DFT results

Compound	Symmetry	Functional	Result
tetragonal Ti6Mn4CoPd	I4/mmm, No. 139	PBEsol+DMFT	γel 27.26 mJ/(mol K²)
orthorhombic ScSbO4	Pnc2, No. 30	r²SCAN, quasi-harmonic to first order, at constant pressure, with the electrons' part, if any	constant-pressure heat capacity Cp at room temperature computed with the r2SCAN functional 109.8 J/(mol K)